GFN1-xTB (tight binding) predicts that C2GeSi (R3m) has a unit cell volume (hexagonal axes, 24 atoms) of 305.9 Å³.
r²SCAN predicts that HgPt4Te3 (Cm) has a unit cell volume of 368.3 Å³ and a number of formula units Z of 2.